First-principles data

Within PET-MAD-S 1.6 (machine-learned potential), monoclinic Si<sub>5</sub>C<sub>3</sub> (space group Cm, monoclinic) is found to have a unit cell volume of 200.4 Å³, a number of atoms in the cell of 16 and a volume per atom of 12.52 Å³.

PbCdIn2Te4 (space group R3m) was studied in r2SCAN+rVV10, where its unit-cell volume (hexagonal axes, Z = 3) equals 781.7 Å³.

Within LDA, tetragonal zirconium oxide (ZrO<sub>2</sub>) (space group P4<sub>2</sub>/nmc, tetragonal) is found to have a unit cell volume of 64.60 Å³ and a number of formula units Z of 2.

Within PET-OMat-S (machine-learned potential), AgCu2Al2 (space group P4/mbm) is found to have a conventional cell volume of 144.6 Å³, a number of formula units Z of 2 and a volume per atom of 14.46 Å³.

Within PBEsol, tetragonal GeSiO<sub>4</sub> (space group I-4, tetragonal) is found to have a unit cell volume of 185.6 Å³, a number of formula units Z of 2 and a volume per atom of 15.47 Å³.

Within PET-OMAD-S (machine-learned potential), orthorhombic Ba<sub>3</sub>Pd<sub>3</sub>Ga<sub>2</sub>SiGe<sub>6</sub> (space group Fmm2, orthorhombic) is found to have a volume of the conventional unit cell of 1262 Å³ and a number of formula units Z of 4.

Within r2SCAN, monoclinic Pd<sub>3</sub>Bi<sub>4</sub> (space group C2/m, monoclinic) is found to have a unit cell volume of 331.5 Å³ and a number of atoms in the cell of 14.

monoclinic BaLaNO (space group Cm, monoclinic) was studied in MACE-MPA-0+D3(BJ) (machine-learned potential), where its conventional cell volume (8 atoms) equals 156.0 Å³.

Within PET-OMAD-S+D3(BJ) (machine-learned potential), wurtzite aluminium antimonide is found to have a volume of the conventional unit cell of 112.6 Å³ and a number of formula units Z of 2.

Within PBEsol, tetragonal YLuV<sub>2</sub>O<sub>8</sub> (space group I-4, tetragonal) is found to have a conventional cell volume (Z = 2) of 273.7 Å³.

Within MACE-MPA-0 (machine-learned potential), tetragonal ordered SrZr<sub>0.5</sub>Ti<sub>0.5</sub>O<sub>3</sub> (space group P4mm, tetragonal) is found to have a cell volume (10 atoms) of 136.8 Å³.

Ca2SnS3 (space group P-3m1) was studied in PBEsol, where its volume of the conventional unit cell equals 138.3 Å³, its number of formula units Z equals 1 and its volume per atom equals 23.06 Å³.

Pb2RuTaO6 (space group P4/mmm) was studied in SevenNet-l3i5 (machine-learned potential), where its unit cell volume equals 133.2 Å³, its number of atoms in the cell equals 10 and its volume per atom equals 13.32 Å³.

tetragonal Fe3B (space group I-4) was studied in r2SCAN, where its cell volume (32 atoms) equals 314.6 Å³ and its volume per atom equals 9.830 Å³.

Within r2SCAN+rVV10, tetragonal indium monoarsenide (InAs) (space group P4<sub>2</sub>/mnm, tetragonal) is found to have a volume of the unit cell of 237.1 Å³ and a number of atoms in the cell of 8.

monoclinic Rb<sub>2</sub>AuCuTe<sub>2</sub> (space group C2/m, monoclinic) was studied in mBEEF, where its volume of the unit cell equals 483.1 Å³ and its number of formula units Z equals 2.

Within PBE, triclinic CuMnO<sub>2</sub> (space group P-1, triclinic) is found to have a unit cell volume of 47.34 Å³ and a number of atoms in the cell of 4.

Within optPBE-vdW, trigonal Cd<sub>2</sub>MnCl<sub>6</sub> (space group P-31m, trigonal) is found to have a cell volume V of 226.0 Å³ and a number of formula units Z of 1.

tetragonal AgNi<sub>2</sub>AlTe<sub>4</sub> (space group I-42m, tetragonal) was studied in r2SCAN, where its unit cell volume (Z = 2) equals 423.3 Å³ and its volume per atom equals 26.46 Å³.

Within r2SCAN, monoclinic NbMo (space group P2/m, monoclinic) is found to have a cell volume V of 100.3 Å³ and a number of formula units Z of 3.

BaSrTi2O6 (space group Fm-3m) was studied in BEEF-vdW, where its unit-cell volume equals 509.6 Å³, its number of atoms in the cell equals 40 and its volume per atom equals 12.74 Å³.

tetragonal LaNiPtAl<sub>2</sub> (space group P4/nmm, tetragonal) was studied in r2SCAN, where its conventional cell volume equals 186.2 Å³ and its number of atoms in the cell equals 10.

Within r2SCAN, cubic NbCoPtAl (space group F-43m, cubic) is found to have a conventional cell volume (Z = 4) of 237.0 Å³.

Within r2SCAN, hexagonal Ni<sub>2</sub>SbTe<sub>2</sub> (space group P6<sub>3</sub>/mmc, hexagonal) is found to have a cell volume V of 217.1 Å³ and a number of formula units Z of 2.